Computed values

| Crystal | Symmetry | Theory | Result |
|---|---|---|---|
| PdBaH2Cl8 | P-1 | r2SCAN+rVV10 | electron mass (at 11° from b) 2.1 m_e; electron mass (at 29° from [1−11]) 14 m_e; electron mass (at 21° from [10−1]) 38 m_e |
| PbBOF3 | P21/c | r2SCAN+rVV10 | electron mass (at 16° from [101]) 0.75 m_e; electron mass (at 15° from [10−1]) 0.87 m_e; electron mass (along b) 1.4 m_e |
| hexagonal monocalcium aluminate | - | r2SCAN meta-GGA | electron mass (in the ab plane) 0.45 m_e; electron mass (along c) 0.46 m_e |
| ZnMnO(AsO4) | Pnma | r2SCAN+U | electron mass (along b) 1.1 m_e; electron mass (along a) 1.4 m_e; electron mass (along c) 1.4 m_e |
| NaFrS | P4/nmm | r2SCAN+rVV10 | electron mass (in the ab plane) 0.25 m_e; electron mass (along c) 0.26 m_e |
| CuLuBaSe2S | Cmcm | r2SCAN meta-GGA | electron mass (along a) 0.30 m_e; electron mass (along b) 0.67 m_e; electron mass (along c) 0.82 m_e |
| TcICl3 | Cc | r2SCAN+rVV10 | electron mass (along b) 6.4 m_e; electron mass (at 8° from c) 8.6 m_e; electron mass (at 8° from the normal to the bc plane) 13 m_e |
| Ag2Mg3Cl8 | C2/m | r2SCAN meta-GGA | electron mass (at 2° from [10−1]) 0.39 m_e; electron mass (along b) 0.42 m_e; electron mass (at 22° from the normal to the ab plane) 0.43 m_e |
| Tb2SmCs3Te6 | C2/m | r2SCAN+rVV10 | electron mass (along b) 0.40 m_e; electron mass (along a) 0.41 m_e; electron mass (normal to the ab plane) 0.61 m_e |
| Ga3NaFr2F12 | R-3m | r2SCAN meta-GGA | electron mass (in the ab plane) 0.47 m_e; electron mass (along c) 0.52 m_e |
| Rb4SiTe4 | P42/nmc | r2SCAN+rVV10 | electron mass (in the ab plane) 0.73 m_e; electron mass (along c) 2.4 m_e |